Hg defect in 3e16 cm⁻³ doped Ga21In15N36 of thickness 400 nm by drift-diffusion with HSE06 capture coefficients and PBE+U band edges corrected to HSE06 => open-circuit voltage 1.48 V